DFT results

With r2SCAN+rVV10, we obtain for cubic TaN(100) covered by TaNi₂(001) a work of separation of 3.46 J/m², a shortest distance across of 1.98 Å and a contact potential of 2.10 eV.